Calculated properties

compound, symmetry, functional, result
LiPd2Cu2, R-3m, r2SCAN, cell volume V (hexagonal axes) 384.0 Å³; number of formula units Z 6; volume per atom 12.80 Å³
MoMn2Pt, P4/mmm, PET-OMat-S (machine-learned potential), cell volume V 55.21 Å³; number of atoms in the cell 4
rock salt ScN, -, PBEsol, cell volume V (Z = 4) 89.46 Å³; volume per atom 11.18 Å³
KSr2Ir6Si6, Fmmm, r2SCAN, cell volume V (Z = 4) 1082 Å³
SrNb6O16, Amm2, MACE-MPA-0 (machine-learned potential), cell volume V (Z = 2) 620.8 Å³
Ti3VN4, Cmmm, r2SCAN, cell volume V (Z = 2) 148.8 Å³
Ca6MoW3O18, R3, MACE-MPA-0 (machine-learned potential), "cell volume V (hexagonal axes, 84 atoms) 1234 Å³"
Sc2NF2Br, P-6m2, PBEsol, cell volume V 174.4 Å³; number of formula units Z 2
Cs2BeCrSe4, Fddd, r2SCAN+rVV10, cell volume V (Z = 8) 2001 Å³; volume per atom 31.26 Å³
Cs2LiAlI6, Fm-3m, r2SCAN+rVV10, cell volume V 1519 Å³; number of atoms in the cell 40
ScAlF6, Fm-3m, PBEsol, cell volume V 444.2 Å³; number of atoms in the cell 32
BaZnIn3, I4mm, MACE-MPA-0 (machine-learned potential), cell volume V (10 atoms) 282.7 Å³
Zr9Mo4Pd, P6_3/mmc, r2SCAN, cell volume V (28 atoms) 579.0 Å³; volume per atom 20.68 Å³
LiBi, P4/mmm, LDA, cell volume V (Z = 1) 44.62 Å³
UPt2, I4/mmm, r2SCAN, cell volume V 236.4 Å³; number of formula units Z 4
PbSrTi2O6, P4/mmm, SevenNet-0 (machine-learned potential), cell volume V 123.9 Å³; number of atoms in the cell 10
CaCu3Se3, R-3, r2SCAN, cell volume V (hexagonal axes) 850.5 Å³; number of atoms in the cell 42; volume per atom 20.25 Å³
MnMo2O7, C2/m, r2SCAN+U, cell volume V (Z = 2) 309.8 Å³; volume per atom 15.49 Å³
CdZn2STe2, C222, PET-OMat-S (machine-learned potential), cell volume V 304.0 Å³; number of formula units Z 2
B1 CsCl, -, PBEsol, cell volume V 326.9 Å³; number of formula units Z 4
Ti3VO8, Cm, MACE-MPA-0 (machine-learned potential), cell volume V (24 atoms) 282.0 Å³; volume per atom 11.75 Å³
PbCaTiSnO6, F-43m, SevenNet-0 (machine-learned potential), cell volume V (40 atoms) 518.5 Å³
Cs2CdF2Cl2, P4/mmm, r2SCAN+D3(BJ), cell volume V 197.7 Å³; number of formula units Z 1
Al2GaP3, Cmc21, MACE-MPA-0 (machine-learned potential), cell volume V (Z = 4) 501.4 Å³